Calculated properties

Ba2Sr2Ag4Sb3As (Cm) by HSE => ΔE<sub>mix</sub> vs. P-3m1 BaSrAg<sub>2</sub>Sb<sub>2</sub> and P-3m1 BaSrAg<sub>2</sub>As<sub>2</sub> 8.481 meV per atom